Calculations on Mg2TaIr2 in I4/mmm with DFT (r2SCAN) yield a density of 12.12 g/cm³, a cohesive energy of 5.66 eV/atom and a states at Fermi level of 0.417 per eV per atom.

With DFT (r2SCAN), we obtain for BiIn3Pt4Sr2 in P-4m2 a nearest neighbours (Pt–In) of 2.64 Å, a nearest neighbours (Pt–Bi) of 2.76 Å and a nearest neighbours (Sr–Pt) of 3.42 Å.

Calculations on AlO9Sr3V2 in P-3m1 with hybrid DFT (HSE06) yield a theoretical band gap of 0.9 eV.

Calculations on TiN (001) bonded to ZrO2 (−111) (baddeleyite structure) with r2SCAN+rVV10 yield a spacing of 1.82 Å.

Calculations on Mg2RhSi2 in P4/mbm with DFT (r2SCAN) yield a field gradient Vzz (Si) of 3.25 ×10²¹ V/m² and a field gradient's asymmetry (Si) of 0.74.

With r2SCAN+rVV10, we obtain for Ho2Te5 in Cmcm a plasma frequency of 5.66 eV, a rms Fermi velocity of 14.9 ×10⁵ m/s, a resistivity times mean free path of 23.2 ×10⁻¹⁶ Ω m², a lowest plasma frequency of 0.17 eV, a highest plasma frequency of 6.96 eV and a resistivity times mean free path along best axis of 15.4 ×10⁻¹⁶ Ω m².

Calculations on AlNbO6Pb2 in Fm-3m with DD-r2SCANH yield a theoretical smallest direct gap of 4.115 eV.

Calculations on a neutral Ho vacancy in Ho2In in P63/mmc (site 2a at 0 0 0, Ho-rich) with DFT (r2SCAN) yield a unrelaxed formation energy of 1.68 eV and a change of net moment without 4f moments of -2.3 μB.

With r2SCAN+U, we obtain for Am2CoO14S2Te2 in P-1 a site moments (Co) of -2.61 μB and a site moments (Am) of 5.46 μB.

With r2SCAN with HSE06 band edges, we obtain for Si vacancy in Ag2CdSiS4 in Pmn21 (in the growth that favours it most) (remark: further charges may be stable) a formation energy with Fermi level in mid gap of 2.15 eV.

With DFT (r2SCAN), we obtain for CdAl4O7 in C2/c a lattice thermal conductivity in its best direction at 300 K by the Boltzmann equation in r2SCAN of 10.37 W/(m K).

With DFT (r2SCAN), we obtain for IrO6YZr in P-31c a hole mass (in the ab plane) of 6.7 m_e and a hole mass (along c) of 5.5 m_e.

Calculations on AsPdV6 in Pm-3 with DFT (r2SCAN) yield a formation energy of -0.3 eV per atom.

Calculations on the Au5HfY (001) surface in P4/nmm with the study of adsorption in HSE06 (starting from r2SCAN's structures) yield an adsorption energy of O by HSE06 of 2.84 eV.

Calculations on an oxygen monovacancy in Li8O9Ta2 in P-1 (site 2i at 0.42 0.36 0.06) with r2SCAN with HSE06 band edges yield a transition level above valence band (+2/+1) of 3.70 eV, a transition level below conduction band (+2/+1) of 1.86 eV, a transition level above valence band (+1/0) of 4.47 eV, a transition level below conduction band (+1/0) of 1.10 eV, a transition level above valence band (0/-1) of 5.37 eV and a transition level below conduction band (0/-1) of 0.20 eV.

Calculations on Au4BiGe3Sr2 in P-4m2 with DFT (r2SCAN) yield an absorption of a small sphere in water (400 to 700 nm) of 19 μm²/μm³ and an absorption of a small sphere in water (700 to 1350 nm) of 7.3 μm²/μm³.

Calculations on tin niobate in C2/c with HISS+SOC yield a theoretical band gap of 2.9 eV. Experiment gives SnNb2O6 (C2/c) an optical gap of 2.3 eV (powder, diffuse reflectance).

Calculations on Al2As6Sr5 in Pbam with r2SCAN+rVV10 yield a nearest neighbours (Al–As) of 2.47 Å, a nearest neighbours (As–As) of 2.52 Å and a nearest neighbours (Sr–As) of 3.10 Å.

Calculations on Au12Sr in I4/mmm with DFT (r2SCAN) yield a states at the Fermi level of 0.22 per eV per atom.

Calculations on Cu7Ir in Fm-3m with DFT-PBEsol yield a theoretical band gap of 0.0 eV.

With DFT (r2SCAN), we obtain for the random-alloy phase of Ti2In0.75Ga0.25N in P63/mmc a formation energy of -1.2 eV per atom.

With r2SCAN+rVV10, we obtain for Co2PdTe6 in P-31m an absorption of a small sphere in water (400 to 700 nm) of 16 μm²/μm³ and an absorption of a small sphere in water (700 to 1350 nm) of 5.2 μm²/μm³.

With hybrid DFT (HSE06), we obtain for La on Hf's site next to La on Hf's site in HfZrO4 in Pc (an ordered alloy) (remark: the host may rearrange around La_Hf–La_Hf(0); La_Hf–La_Hf can rearrange into a lower defect) a binding energy (positive if they attract) (between neutral defects) of 0.53 eV.

With DFT (r2SCAN), we obtain for Cr3Pt5 in Cmmm an elastic constant (C44) of 134 GPa, an elastic constant (C55) of 135 GPa and an elastic constant (C66) of 144 GPa.

Calculations on AuScTe2 in R-3m with PET-OMat-S (machine-learned potential) yield a lowest optical phonon at the zone centre (negative if imaginary) of 46.26 cm⁻¹.

With DFT (r2SCAN), we obtain for TiNb5Ir2 in P-4m2 a resistivity at 300 K (a) of 24 μΩ cm and a resistivity at 300 K (c) of 22 μΩ cm.

Calculations on bismuth octaborate in P-1 with DFT (r2SCAN) yield an energy above hull of 10 meV/atom, a cohesive energy of 6.21 eV/atom, a density of 4.11 g/cm³ and a formation energy with spin-orbit coupling of -2.305 eV/atom.

With r2SCAN+rVV10, we obtain for RhS4Ta in Pmn21 a hole density of states mass of 4.7 m_e, an effective density of valence states at 300 K of 2.6e+20 per cm³ and a distance to the next valence band of 0.00 eV.

With r2SCAN+rVV10, we obtain for C20H20CuF6N4P in I-4 a quadrupole coupling size (Cu) of 4.54 MHz, a highest NQR line (Cu) of 2.27 MHz, a field gradient Vzz (P) of 0.64 ×10²¹ V/m² and a field gradient's asymmetry (P) of 0.00.

With r2SCAN+rVV10, we obtain for (NH4)2SrFe(CN)6 in P21/c a gap slope with pressure of 10.7 meV/GPa, a theoretical gap slope with log volume of -0.37 eV, a theoretical least direct gap slope with log volume of -0.37 eV and a hydrostatic bulk modulus of 34.9 GPa.

With DFT (r2SCAN), we obtain for GaMgNaO12S3 in R3c a formation energy of -1.9 eV per atom.

Calculations on Ca6GaMg in I4/mmm with DFT (r2SCAN) yield a shear modulus of 15.3 GPa, a Young's modulus of 37.6 GPa, a Poisson ratio of 0.23, a density of 1.99 g/cm³, a hydrostatic bulk modulus of 23.0 GPa and a universal anisotropy index of 1.1.